First-principles data

formula  symmetry  case  method  remark  result
Sr4BiTeSBr  I-4m2  -  HSE06  -  formation enthalpy -1.80 eV/atom
Ac3WO6Cl3  P6_3/m  -  r2SCAN  -  energy above the ground-state hull 0.0 meV per atom; energy of cohesion 6.29 eV/atom; density 7.81 g/cm3; DFT+SOC formation energy -3.247 eV/atom
La3PSe2  C2/c  -  r2SCAN+rVV10  -  ε′(633 nm) 2.2; optical dielectric constant (imaginary part, 633 nm) 1.4
monoclinic HfO2  P2_1/c  defect pair of F in an interstitial position and an In substitutional on Hf  HSE06  In_Hf–F_i can rearrange into a lower defect  metastable (-/2-) level relative to the valence band maximum 1.74 eV; metastable (-/2-) level's depth below the conduction band minimum 3.95 eV
PdAs2O6  P-31m  -  r2SCAN  -  minimum As–O interatomic distance 1.83 angstrom; minimum Pd–O interatomic distance 2.24 angstrom
CsCu2Sc3Te6  C2/m  hole transport  HSE06 + SOC  -  Seebeck coefficient S at T = 600 K and doping concentration 1e+18 cm⁻³ 357 μV/K; Seebeck coefficient S at T = 600 K and doping concentration 1e+19 cm⁻³ 249 μV/K; Seebeck coefficient S at T = 600 K and doping concentration 1e+20 cm⁻³ 98 μV/K
La4Cu3Ge  Pmm2  -  r2SCAN  -  fractional change in magnetic moment per fractional change in volume 1.73; modulus of hydrostatic compression 50.5 GPa
Pb0.143Zn0.857Te  F-43m  random substitutional alloy  r2SCAN+rVV10  The cell didn't keep the structure that is given, since its atoms moved up to 1.4 Å from their sites, so its values are those of a distorted form  formation enthalpy -0.45 eV/atom